First-principles data

According to r2SCAN meta-GGA, tantalum niobium gallium carbide (TaNb3Ga2C2) in #156 has a Ta 5d PDOS per atom integrated over occupied states of 3.9, a centroid of the occupied Ta 5d PDOS (E_F = 0) of -3.60 eV, a Nb 4d PDOS per atom integrated over occupied states of 4.1, a centroid of the occupied Nb 4d PDOS (E_F = 0) of -3.31 eV, a Ga 4s PDOS per atom integrated over occupied states of 1.1 and a centroid of the occupied Ga 4s PDOS (E_F = 0) of -6.60 eV. According to r2SCAN+rVV10, thallium lanthanum zirconium sulfide (Tl3La3ZrS8) in #166 has a Tl 6s PDOS per atom integrated over occupied states of 1.9, a DOS-weighted average of E − E_VBM over occupied Tl 6s states of -4.14 eV, a Tl 6p PDOS per atom integrated over occupied states of 0.9, a La 5d PDOS per atom integrated over occupied states of 1.7, a La 4f PDOS per atom integrated over occupied states of 0.2 and a DOS-weighted average of E − E_VBM over occupied La 4f states of -1.60 eV. According to r2SCAN meta-GGA, cobalt nickel nitride (Co3NiN) in #221 has a Co 3d PDOS per atom integrated over occupied states of 7.7, a centroid of the occupied Co 3d PDOS (E_F = 0) of -2.75 eV, a Ni 3d PDOS per atom integrated over occupied states of 8.9, a centroid of the occupied Ni 3d PDOS (E_F = 0) of -1.82 eV, a N 2p PDOS per atom integrated over occupied states of 4.4 and a centroid of the occupied N 2p PDOS (E_F = 0) of -7.33 eV. According to r2SCAN+rVV10, cesium neptunium selenide (Cs5NpSe6) in #12 has a Cs 5p PDOS per atom integrated over occupied states of 6.0, a centroid of the occupied Cs 5p PDOS (E_F = 0) of -8.18 eV, a Np 6d PDOS per atom integrated over occupied states of 2.7, a Np 5f PDOS per atom integrated over occupied states of 3.9, a centroid of the occupied Np 5f PDOS (E_F = 0) of -1.00 eV and a Se 4p PDOS per atom integrated over occupied states of 4.7. According to r2SCAN+rVV10, Ho(OH)2Cl in #11 has a Ho 5d PDOS per atom integrated over occupied states of 1.2, a DOS-weighted average of E − E_VBM over occupied Ho 5d states of -2.91 eV, an O 2p PDOS per atom integrated over occupied states of 4.9, a DOS-weighted average of E − E_VBM over occupied O 2p states of -2.87 eV, a H 1s PDOS per atom integrated over occupied states of 0.3 and a DOS-weighted average of E − E_VBM over occupied H 1s states of -5.59 eV. At the r2SCAN meta-GGA level, SrNb(PO4)2 in C2/m shows a Nb 4d PDOS per atom integrated over occupied states of 2.8, a DOS-weighted average of E − E_VBM over occupied Nb 4d states of -5.10 eV, a P 3p PDOS per atom integrated over occupied states of 1.0, a DOS-weighted average of E − E_VBM over occupied P 3p states of -7.83 eV, an O 2p PDOS per atom integrated over occupied states of 5.0 and a DOS-weighted average of E − E_VBM over occupied O 2p states of -5.63 eV. According to r2SCAN meta-GGA, the La-Y-Pd-Au compound LaYPdAu in #38 has a Pd 4d PDOS per atom integrated over occupied states of 9.3, a centroid of the occupied Pd 4d PDOS (E_F = 0) of -3.26 eV, an Au 5d PDOS per atom integrated over occupied states of 9.5 and a centroid of the occupied Au 5d PDOS (E_F = 0) of -5.34 eV. According to r2SCAN meta-GGA, TiFeRhIn in F-43m has a Ti 3d PDOS per atom integrated over occupied states of 2.8, a centroid of the occupied Ti 3d PDOS (E_F = 0) of -1.88 eV, a Fe 3d PDOS per atom integrated over occupied states of 6.8, a centroid of the occupied Fe 3d PDOS (E_F = 0) of -2.00 eV, a Rh 4d PDOS per atom integrated over occupied states of 8.4 and a centroid of the occupied Rh 4d PDOS (E_F = 0) of -2.79 eV. At the r2SCAN meta-GGA level, the La-Rh-Pd compound La2RhPd in #11 shows a Pd 4d PDOS per atom integrated over occupied states of 9.2 and a centroid of the occupied Pd 4d PDOS (E_F = 0) of -3.44 eV. According to r2SCAN meta-GGA, molybdenum iron germanide (MoFe2Ge3) in #26 has a Ge 4p PDOS per atom integrated over occupied states of 2.8 and a centroid of the occupied Ge 4p PDOS (E_F = 0) of -3.61 eV. At the r2SCAN meta-GGA level, ordered La3Mg0.5Zn1.5 in #11 shows a La 5d PDOS per atom integrated over occupied states of 2.6, a centroid of the occupied La 5d PDOS (E_F = 0) of -1.22 eV, a La 4f PDOS per atom integrated over occupied states of 0.1, a centroid of the occupied La 4f PDOS (E_F = 0) of -0.74 eV, a Zn 3d PDOS per atom integrated over occupied states of 9.9 and a centroid of the occupied Zn 3d PDOS (E_F = 0) of -7.04 eV. At the r2SCAN+U level, potassium plutonium oxide (K3Pu2O7) in #36 shows an O 2p PDOS per atom integrated over occupied states of 4.6 and a DOS-weighted average of E − E_VBM over occupied O 2p states of -2.34 eV. At the r2SCAN+U level, NiSc2GeO6 in #146 shows a Ni 3d PDOS per atom integrated over occupied states of 8.2, a DOS-weighted average of E − E_VBM over occupied Ni 3d states of -2.35 eV, a Sc 3d PDOS per atom integrated over occupied states of 1.1, a DOS-weighted average of E − E_VBM over occupied Sc 3d states of -2.77 eV, a Ge 4s PDOS per atom integrated over occupied states of 0.6 and a DOS-weighted average of E − E_VBM over occupied Ge 4s states of -7.41 eV. At the r2SCAN meta-GGA level, the Mg-Au-In compound Mg5Au4In in #123 shows an Au 5d PDOS per atom integrated over occupied states of 9.8, a centroid of the occupied Au 5d PDOS (E_F = 0) of -5.12 eV, an In 5s PDOS per atom integrated over occupied states of 1.5, a centroid of the occupied In 5s PDOS (E_F = 0) of -5.44 eV, an In 5p PDOS per atom integrated over occupied states of 2.8 and a centroid of the occupied In 5p PDOS (E_F = 0) of -2.99 eV. At the r2SCAN meta-GGA level, tantalum iridium gallium antimonide (Ta2Ir2GaSb) in #122 shows a Ga 4p PDOS per atom integrated over occupied states of 2.5, a DOS-weighted average of E − E_VBM over occupied Ga 4p states of -2.52 eV, a Sb 5s PDOS per atom integrated over occupied states of 1.5, a DOS-weighted average of E − E_VBM over occupied Sb 5s states of -10.46 eV, a Sb 5p PDOS per atom integrated over occupied states of 3.5 and a DOS-weighted average of E − E_VBM over occupied Sb 5p states of -4.08 eV. According to r2SCAN+U, rubidium tungsten fluoride (RbWF6) in #2 has a Rb 4p PDOS per atom integrated over occupied states of 6.0, a DOS-weighted average of E − E_VBM over occupied Rb 4p states of -9.50 eV, a W 5d PDOS per atom integrated over occupied states of 2.9, a DOS-weighted average of E − E_VBM over occupied W 5d states of -5.85 eV, a F 2p PDOS per atom integrated over occupied states of 5.5 and a DOS-weighted average of E − E_VBM over occupied F 2p states of -5.08 eV.